When HfZr₂S₆ [C2/m] is calculated with r2SCAN+rVV10 and r2SCAN, the strongest IR peak position is 161 cm⁻¹, the intensity of the strongest infrared line is 3231 km/mol, the total infrared intensity is 6760 km/mol and the highest longitudinal-optic (LO) polar mode frequency is 345 cm⁻¹.
When KNaSmTaO₅ [P4/nmm] is calculated with r2SCAN, the strongest IR peak position is 338 cm⁻¹, the intensity of the strongest infrared line is 1978 km/mol, the total infrared intensity is 5388 km/mol and the highest longitudinal-optic (LO) polar mode frequency is 846 cm⁻¹.
We ran r2SCAN+rVV10 and r2SCAN on Cd4SeS3 [R3m] and found that its strongest IR peak position is 232 cm⁻¹, its intensity of the strongest infrared line is 1063 km/mol, its total infrared intensity is 2026 km/mol and its highest longitudinal-optic (LO) polar mode frequency is 298 cm⁻¹.
When Lu₅Y₁₁O₂₄ [P1] is calculated with r2SCAN, the strongest IR peak position is 285 cm⁻¹, the intensity of the strongest infrared line is 3934 km/mol, the total infrared intensity is 32313 km/mol and the highest longitudinal-optic (LO) polar mode frequency is 623 cm⁻¹.
We ran r2SCAN on CsSbO(OH)₄ [P-1] and found that its strongest IR peak position is 3374 cm⁻¹, its intensity of the strongest infrared line is 2715 km/mol, its total infrared intensity is 8688 km/mol and its highest longitudinal-optic (LO) polar mode frequency is 3700 cm⁻¹.
We ran r2SCAN on KZn(CO₃)F [P-6c2] and found that its strongest IR peak position is 1451 cm⁻¹, its intensity of the strongest infrared line is 2744 km/mol, its total infrared intensity is 3725 km/mol and its highest longitudinal-optic (LO) polar mode frequency is 1553 cm⁻¹.
We ran r2SCAN on thallium(I) arsenate (Tl₃AsO₄) [P6₃] and found that its strongest IR peak position is 777 cm⁻¹, its intensity of the strongest infrared line is 1376 km/mol, its total infrared intensity is 4282 km/mol and its highest longitudinal-optic (LO) polar mode frequency is 811 cm⁻¹.
When ZrTiO4 [P1] is calculated with r2SCAN, the strongest IR peak position is 384 cm⁻¹, the intensity of the strongest infrared line is 898 km/mol, the total infrared intensity is 9618 km/mol and the highest longitudinal-optic (LO) polar mode frequency is 829 cm⁻¹.
We ran r2SCAN on BaSF₆ [C2] and found that its strongest IR peak position is 514 cm⁻¹, its intensity of the strongest infrared line is 620 km/mol, its total infrared intensity is 3262 km/mol and its highest longitudinal-optic (LO) polar mode frequency is 804 cm⁻¹.
We ran r2SCAN+rVV10 and r2SCAN on SrCa₂BiN [P4/mmm] and found that its strongest IR peak position is 270 cm⁻¹, its intensity of the strongest infrared line is 2965 km/mol, its total infrared intensity is 5139 km/mol and its highest longitudinal-optic (LO) polar mode frequency is 407 cm⁻¹.
When KYTe₂ [R-3m] is calculated with r2SCAN+rVV10 and r2SCAN, the strongest IR peak position is 131 cm⁻¹, the intensity of the strongest infrared line is 653 km/mol, the total infrared intensity is 805 km/mol and the highest longitudinal-optic (LO) polar mode frequency is 197 cm⁻¹.
We ran r2SCAN on BiMoO₄F [C2/m] and found that its strongest IR peak position is 744 cm⁻¹, its intensity of the strongest infrared line is 2275 km/mol, its total infrared intensity is 7252 km/mol and its highest longitudinal-optic (LO) polar mode frequency is 980 cm⁻¹.
When Cu₂InAlTe₄ [I-4] is calculated with r2SCAN+rVV10 and r2SCAN, the strongest IR peak position is 304 cm⁻¹, the intensity of the strongest infrared line is 500 km/mol, the total infrared intensity is 1148 km/mol and the highest longitudinal-optic (LO) polar mode frequency is 313 cm⁻¹.
When RbGaH₂AsO₄F₃ [C2/c] is calculated with r2SCAN, the strongest IR peak position is 3197 cm⁻¹, the intensity of the strongest infrared line is 4068 km/mol, the total infrared intensity is 7811 km/mol and the highest longitudinal-optic (LO) polar mode frequency is 3281 cm⁻¹.
When La₃CuSnSe₇ [P6₃] is calculated with r2SCAN+rVV10 and r2SCAN, the strongest IR peak position is 157 cm⁻¹, the intensity of the strongest infrared line is 942 km/mol, the total infrared intensity is 2884 km/mol and the highest longitudinal-optic (LO) polar mode frequency is 269 cm⁻¹.
We ran r2SCAN+rVV10 and r2SCAN on SbSeS5 [P1] and found that its strongest IR peak position is 289 cm⁻¹, its intensity of the strongest infrared line is 104 km/mol, its total infrared intensity is 643 km/mol and its highest longitudinal-optic (LO) polar mode frequency is 492 cm⁻¹.
We ran r2SCAN on scandium(III) sulfide (Sc₂S₃) [R-3] and found that its strongest IR peak position is 245 cm⁻¹, its intensity of the strongest infrared line is 1426 km/mol, its total infrared intensity is 4275 km/mol and its highest longitudinal-optic (LO) polar mode frequency is 407 cm⁻¹.
When Ca₃Ta₂O₈ [I4₁/a] is calculated with r2SCAN, the strongest IR peak position is 405 cm⁻¹, the intensity of the strongest infrared line is 1839 km/mol, the total infrared intensity is 12756 km/mol and the highest longitudinal-optic (LO) polar mode frequency is 832 cm⁻¹.
We ran r2SCAN+rVV10 and r2SCAN on cesium hexachloroplumbate(IV) (Cs₂PbCl₆) [Fm-3m] and found that its strongest IR peak position is 263 cm⁻¹, its intensity of the strongest infrared line is 419 km/mol, its total infrared intensity is 788 km/mol and its highest longitudinal-optic (LO) polar mode frequency is 280 cm⁻¹.
We ran r2SCAN on ZnPtTeO₆ [P4₂nm] and found that its strongest IR peak position is 517 cm⁻¹, its intensity of the strongest infrared line is 1933 km/mol, its total infrared intensity is 6410 km/mol and its highest longitudinal-optic (LO) polar mode frequency is 774 cm⁻¹.
When Si₂SeS₃ [Cm] is calculated with r2SCAN+rVV10 and r2SCAN, the strongest IR peak position is 457 cm⁻¹, the intensity of the strongest infrared line is 1577 km/mol, the total infrared intensity is 2200 km/mol and the highest longitudinal-optic (LO) polar mode frequency is 606 cm⁻¹.
We ran r2SCAN+U and HSE06 on Fe₁₀O₁₁ [P-1] and found that its strongest IR peak position is 305 cm⁻¹, its intensity of the strongest infrared line is 2688 km/mol, its total infrared intensity is 15515 km/mol and its highest longitudinal-optic (LO) polar mode frequency is 604 cm⁻¹.
When RhPSe [P213] is calculated with r2SCAN, the strongest IR peak position is 381 cm⁻¹, the intensity of the strongest infrared line is 521 km/mol, the total infrared intensity is 1045 km/mol and the highest longitudinal-optic (LO) polar mode frequency is 408 cm⁻¹.
We ran r2SCAN+U on La₂CoGaO₆ [R-3] and found that its strongest IR peak position is 411 cm⁻¹, its intensity of the strongest infrared line is 1871 km/mol, its total infrared intensity is 8803 km/mol and its highest longitudinal-optic (LO) polar mode frequency is 686 cm⁻¹.